Computed values

rock-salt TiC in Fm-3m by DFT (r2SCAN) → unit cell volume 81.04 Å³, number of atoms in the cell 8
TiWB2 in Amm2 by DFT (PBEsol) → unit cell volume 80.83 Å³, number of formula units Z 2, volume per atom 10.10 Å³
MnGaAl3 in Imma by DFT (PBEsol) → unit cell volume (20 atoms) 303.3 Å³
monoclinic SnGeSb₄Te₈ in C2/m, #12 by r2SCAN+rVV10 → unit cell volume 892.9 Å³, number of formula units Z 2, volume per atom 31.89 Å³
EuBi2Ta2O9 in Aea2 by PBE+U → unit cell volume (Z = 4) 804.7 Å³
Mn5NiSi6 in P21/m by DFT (r2SCAN) → unit cell volume (Z = 2) 306.7 Å³
trigonal TiTaCN in P31m, #157 by DFT (PBEsol) → unit cell volume 133.5 Å³, number of formula units Z 3
tetragonal V₄Fe₃Co in P4/mmm, #123 by DFT (r2SCAN) → unit cell volume (Z = 1) 98.96 Å³
D022 TaAl₃ by MACE-MPA-0 (machine-learned potential) → unit cell volume 122.3 Å³, number of formula units Z 2, volume per atom 15.28 Å³
monoclinic BaMnGaF₇ in C2/c, #15 by r2SCAN+U → unit cell volume 1067 Å³, number of atoms in the cell 80, volume per atom 13.34 Å³
orthorhombic Cd₄P₂I₃ in Pbca, #61 by PBE+D3 → unit cell volume 2058 Å³, number of formula units Z 8, volume per atom 28.59 Å³
orthorhombic CaGaAlS₄ in Cmcm, #63 by r2SCAN+rVV10 → unit cell volume 630.2 Å³, number of formula units Z 4, volume per atom 22.51 Å³